At the DFT-LDA level, VPd5 (Cmmm) (remark: other calculations of this phase find no net moment) shows a total magnetic moment of 0.51 μB per formula unit.
At the r²SCAN level, UNpN4 (R-3m) shows a magnetic moment of 1.00 μB per formula unit.
At the r²SCAN level, Ti6CrFe5 (Immm) shows a net magnetic moment of 4.15 μB per formula unit.
At the r²SCAN level, Rh8PtAu (P4/mmm) shows a net magnetic moment of 0.00 μB per formula unit.
At the r²SCAN level, TbPdIn (P-62m) (remark: 4f moments left out) shows a total spin moment of 0.00 μB per formula unit.
At the r²SCAN level, Ba2PtHfO6 (Fm-3m) shows a total magnetic moment of 0.00 μB per formula unit.
At the r²SCAN level, Sr3EuMg4Bi8 (Amm2) (remark: another spin order may be lower) shows a total magnetic moment of 6.91 μB per formula unit.
According to r2SCAN+U, CuCoF6 (P-1) has a magnetic moment of 2.0 μB/formula unit.
According to r²SCAN, Ti2Mn4Al3 (P-3m1) has a total magnetic moment per formula unit of 0.00 μB.
At the r²SCAN level, Y2Co3Si (R-3m) (remark: the magnetic order is undecided) shows a total magnetic moment of 2.75 μB per formula unit.
At the rev-vdW-DF2 level, Mn3Ge (Pm-3n) (remark: doubtful; other calculations of this phase find no net moment) shows a net magnetic moment of 2.08 μB/formula unit.
At the r²SCAN level, Pr4Ru3Rh12Hg9B8 (P-62m) (remark: 4f moments left out) shows a total magnetic moment of 0.00 μB/formula unit.
According to r²SCAN, Ba4GeO (I4mm) has a total magnetization per formula unit of 0.00 Bohr magnetons.
According to r2SCAN+rVV10, V2MoO8 (P1) has a magnetic moment of 0.00 μB/formula unit.
According to SCAN, Cs4SiTe4 (P-43n) has a total magnetization per formula unit of 0.00 Bohr magnetons.
According to GGA-PBEsol, Ba2FeTaO6 (P4/mmm) (remark: not the ground state) has a total magnetic moment of 4.22 μB per formula unit.
At the DFT-LDA level, NbFeCoSi (F-43m) (remark: another spin order may be lower) shows a total spin moment of 2.0 μB/formula unit.
At the r²SCAN level, Li2PO2N (Cmc2_1) shows a total magnetization per formula unit of 0.00 Bohr magnetons.
According to GGA-PBE, BaMnGe2 (I4/mmm) has a magnetic moment of 0.00 μB per formula unit.
At the r2SCAN+rVV10 level, ZnGe2As2S2 (P-3m1) shows a net magnetic moment of 0.00 μB per formula unit.
At the HSE level, La2FeAlO6 (R-3) (remark: other calculations of this phase find no net moment) shows a total magnetization per formula unit of 1.0 Bohr magnetons.
According to r²SCAN, ScMg4Zr2 (I4/mmm) has a magnetic moment per formula unit of 0.58 μB.
According to GGA-PBEsol, LaNi2S4 (I4_1/a) (remark: another spin order may be lower) has a magnetic moment per formula unit of 0.91 μB.
According to r²SCAN, HfTaRe (Imma) has a magnetic moment of 0.00 μB/formula unit.
According to r2SCAN+U, NaCrTi2O6 (Cm) has a total spin moment per formula unit of 3.0 μB.
According to r²SCAN, In2BiAs (I-42d) has a magnetic moment per formula unit of 0.00 μB.
At the HSE level, CuMn2As2O8 (P-1) (remark: other calculations of this phase find no net moment) shows a total spin moment per formula unit of 11.00 μB.
According to r²SCAN, MgTmSn (I4/mmm) (remark: other calculations of this phase find no net moment) has a total magnetic moment per formula unit of 1.57 μB.
At the GGA-PBE level, IrCo3GeSi3 (Pm) shows a total magnetic moment per formula unit of 0.44 μB.
According to HSE, beta-Li3TaO4 has a magnetic moment per formula unit of 0.00 μB.
According to r2SCAN+U+rVV10, Co(H3PO4)2(H2PO4)2 (P-1) has a total magnetization per formula unit of 3.00 Bohr magnetons.
According to r²SCAN, Cs2KLi2I5 (Pnma) has a total magnetic moment of 0.00 μB per formula unit.